DFT results

Within LDA, In2TeSe (P63mc) is found to have a volume of the conventional unit cell of 251.3 Å³ and a number of formula units Z of 2.
Ta2ReAu (P4/nmm) was studied in r2SCAN, where its unit-cell volume equals 271.2 Å³ and its number of atoms in the cell equals 16.